Simulation summary

| Crystal | Symmetry | Method | Result |
|---|---|---|---|
| Fe$_{3}$Ga | No. 223 | r2SCAN | electrons per atom (filled shells, Fe 3d) 6.8; band centre from the Fermi level (filled shells, Fe 3d) -2.56 eV; electrons per atom (filled shells, Ga 4s) 1.3; band centre from the Fermi level (filled shells, Ga 4s) -7.62 eV; electrons per atom (filled shells, Ga 4p) 2.8; band centre from the Fermi level (filled shells, Ga 4p) -3.72 eV |
| Tl$_{2}$TiGe$_{3}$O$_{9}$ | No. 176 | r2SCAN | electrons per atom (filled shells, Tl 6s) 1.9; band centre from the valence band top (filled shells, Tl 6s) -2.68 eV; electrons per atom (filled shells, Tl 6p) 0.5; band centre from the valence band top (filled shells, Tl 6p) -2.69 eV; electrons per atom (filled shells, Ti 3d) 1.9; band centre from the valence band top (filled shells, Ti 3d) -3.35 eV |
| BiCuO(AsO$_{4}$) | No. 2 | r2SCAN+U | electrons per atom (filled shells, As 4s) 0.5; band centre from the valence band top (filled shells, As 4s) -8.69 eV; electrons per atom (filled shells, As 4p) 1.2; band centre from the valence band top (filled shells, As 4p) -4.90 eV; electrons per atom (filled shells, O 2p) 5.0; band centre from the valence band top (filled shells, O 2p) -2.71 eV |
| LaY2SnN | P4/mmm | r2SCAN | electrons per atom (filled shells, Sn 5s) 1.3; band centre from the Fermi level (filled shells, Sn 5s) -7.76 eV; electrons per atom (filled shells, Sn 5p) 3.0; band centre from the Fermi level (filled shells, Sn 5p) -2.49 eV; electrons per atom (filled shells, N 2p) 4.0; band centre from the Fermi level (filled shells, N 2p) -3.85 eV |